DFT results

DFT-r2SCAN run on hexagonal Au5Ba (P6/mmm, No. 191) finished: temperature coefficient of resistivity at 300 K = 0.34 % per K, specific electrical resistance at 77 K = 6.4 μΩ-cm, lowest 8 nm nanowire resistivity among the three axes at 300 K = 24 μΩ-cm, current-weighted electron mean free path at 300 K = 5.3 nm, Drude momentum relaxation time at 300 K = 5.6 fs, κ_el at 300 K from the Wiedemann–Franz relation = 27 W/mK
DFT-r2SCAN run on BaAuAl2 (Cmcm) finished: temperature coefficient of resistivity at 300 K = 0.36 % per K, specific electrical resistance at 77 K = 4.5 μΩ-cm, lowest 8 nm nanowire resistivity among the three axes at 300 K = 36 μΩ-cm, current-weighted electron mean free path at 300 K = 8.0 nm, Drude momentum relaxation time at 300 K = 11 fs, κ_el at 300 K from the Wiedemann–Franz relation = 28 W/mK
DFT-r2SCAN run on calcium-intercalated graphite (CaC6) finished: temperature coefficient of resistivity at 300 K = 0.44 % per K, specific electrical resistance at 77 K = 2.3 μΩ-cm, lowest 8 nm nanowire resistivity among the three axes at 300 K = 23 μΩ-cm, current-weighted electron mean free path at 300 K = 7.5 nm, Drude momentum relaxation time at 300 K = 7.3 fs, κ_el at 300 K from the Wiedemann–Franz relation = 41 W/mK
PBEsol + SOC run on tetragonal Ta5Sb4 (I4/m, No. 87) finished: temperature coefficient of resistivity at 300 K = 0.35 % per K, specific electrical resistance at 77 K = 9.4 μΩ-cm, lowest 8 nm nanowire resistivity among the three axes at 300 K = 66 μΩ-cm, current-weighted electron mean free path at 300 K = 6.2 nm, Drude momentum relaxation time at 300 K = 15 fs, κ_el at 300 K from the Wiedemann–Franz relation = 14 W/mK
DFT-r2SCAN run on BiNiSe (P213) finished: temperature coefficient of resistivity at 300 K = 0.36 % per K, specific electrical resistance at 77 K = 6.8 μΩ-cm, lowest 8 nm nanowire resistivity among the three axes at 300 K = 80 μΩ-cm, current-weighted electron mean free path at 300 K = 7.7 nm, Drude momentum relaxation time at 300 K = 16 fs, κ_el at 300 K from the Wiedemann–Franz relation = 18 W/mK
DFT-r2SCAN run on trigonal Mg2LaSb2 (P-3m1, No. 164) finished: temperature coefficient of resistivity at 300 K = 0.34 % per K, specific electrical resistance at 77 K = 14 μΩ-cm, lowest 8 nm nanowire resistivity among the three axes at 300 K = 59 μΩ-cm, current-weighted electron mean free path at 300 K = 4.2 nm, Drude momentum relaxation time at 300 K = 7.5 fs, κ_el at 300 K from the Wiedemann–Franz relation = 12 W/mK
DFT-r2SCAN run on tetragonal Pd2HoGe2 (I4/mmm, No. 139) finished: temperature coefficient of resistivity at 300 K = 0.35 % per K, specific electrical resistance at 77 K = 4.3 μΩ-cm, lowest 8 nm nanowire resistivity among the three axes at 300 K = 19 μΩ-cm, current-weighted electron mean free path at 300 K = 5.9 nm, Drude momentum relaxation time at 300 K = 7.5 fs, κ_el at 300 K from the Wiedemann–Franz relation = 34 W/mK
PBEsol + SOC run on cubic AlNb6Te (Pm-3, No. 200) finished: temperature coefficient of resistivity at 300 K = 0.37 % per K, specific electrical resistance at 77 K = 24 μΩ-cm, lowest 8 nm nanowire resistivity among the three axes at 300 K = 190 μΩ-cm, current-weighted electron mean free path at 300 K = 1.1 nm, Drude momentum relaxation time at 300 K = 3.6 fs, κ_el at 300 K from the Wiedemann–Franz relation = 4.3 W/mK
DFT-r2SCAN run on tetragonal In6PdBa (P4/mmm, No. 123) finished: temperature coefficient of resistivity at 300 K = 0.34 % per K, specific electrical resistance at 77 K = 3.6 μΩ-cm, lowest 8 nm nanowire resistivity among the three axes at 300 K = 28 μΩ-cm, current-weighted electron mean free path at 300 K = 11 nm, Drude momentum relaxation time at 300 K = 11 fs, κ_el at 300 K from the Wiedemann–Franz relation = 44 W/mK
DFT-r2SCAN run on Ti8C5 (R-3m) finished: temperature coefficient of resistivity at 300 K = 0.48 % per K, specific electrical resistance at 77 K = 2.3 μΩ-cm, lowest 8 nm nanowire resistivity among the three axes at 300 K = 79 μΩ-cm, current-weighted electron mean free path at 300 K = 9.5 nm, Drude momentum relaxation time at 300 K = 30 fs, κ_el at 300 K from the Wiedemann–Franz relation = 17 W/mK
DFT-r2SCAN run on L12 Ir3Ta (Pm-3m, No. 221) finished: temperature coefficient of resistivity at 300 K = 0.36 % per K, specific electrical resistance at 77 K = 1.1 μΩ-cm, lowest 8 nm nanowire resistivity among the three axes at 300 K = 25 μΩ-cm, current-weighted electron mean free path at 300 K = 21 nm, Drude momentum relaxation time at 300 K = 22 fs, κ_el at 300 K from the Wiedemann–Franz relation = 94 W/mK
DFT-r2SCAN run on orthorhombic NiHoSi2 (Cmcm, No. 63) finished: temperature coefficient of resistivity at 300 K = 0.38 % per K, specific electrical resistance at 77 K = 2.4 μΩ-cm, lowest 8 nm nanowire resistivity among the three axes at 300 K = 28 μΩ-cm, current-weighted electron mean free path at 300 K = 8.5 nm, Drude momentum relaxation time at 300 K = 11 fs, κ_el at 300 K from the Wiedemann–Franz relation = 40 W/mK